r2SCAN+D3(BJ) run on C2H2N2S (space group No. 62) finished: volume of the unit cell (28 atoms) = 391.4 Å³
r2SCAN run on Ag2CuAl5 (space group No. 65) finished: unit cell volume (Z = 2) = 249.9 Å³, volume per atom = 15.62 Å³
SOGGA run on CuAg (space group No. 191) finished: conventional cell volume (Z = 3) = 95.55 Å³
r2SCAN+rVV10 run on VPtS3Te (space group No. 156) finished: conventional cell volume = 126.0 Å³, number of atoms in the cell = 6
r2SCAN run on FeSi-type CrSi finished: unit-cell volume (Z = 4) = 98.64 Å³, volume per atom = 12.33 Å³
PBEsol run on SnSi3O8 (space group No. 12) finished: cell volume = 212.3 Å³, number of formula units Z = 2, volume per atom = 8.846 Å³
rVV10 run on InSe (space group P-1) finished: conventional cell volume (Z = 2) = 111.6 Å³
r2SCAN run on CuGeC (space group No. 164) finished: volume of the unit cell = 82.02 Å³, number of formula units Z = 2
r2SCAN run on RbNa7Co2O6 (space group No. 12) finished: volume of the unit cell (32 atoms) = 495.7 Å³
PBEsol run on Y3PdAg2 (space group No. 123) finished: cell volume = 133.3 Å³, number of atoms in the cell = 6
AM05 run on PbGeTe4 (space group No. 97) finished: conventional cell volume = 366.9 Å³, number of formula units Z = 2
PBEsol run on RbPdF6 (space group No. 166) finished: conventional cell volume (hexagonal axes, Z = 3) = 386.3 Å³, volume per atom = 16.09 Å³
LDA run on GeTiO4 (space group No. 31) finished: unit cell volume = 116.0 Å³, number of atoms in the cell = 12, volume per atom = 9.668 Å³
r2SCAN+rVV10 run on Er4RuHg (space group F-43m) finished: unit cell volume = 2317 Å³, number of formula units Z = 16
LDA run on ordered GaTe0.5Se0.5 (space group No. 156) finished: volume of the conventional unit cell (8 atoms) = 208.0 Å³
r2SCAN run on K2SnSe3 (space group No. 12) finished: unit cell volume = 830.4 Å³, number of formula units Z = 4